Calculated properties

According to MACE-MPA-0 (machine-learned potential), orthorhombic hafnium zirconium iron arsenide (Hf4Zr2FeAs2) (No. 38) has a conventional cell volume (18 atoms) of 339.3 Å³ and a volume per atom of 18.85 Å³.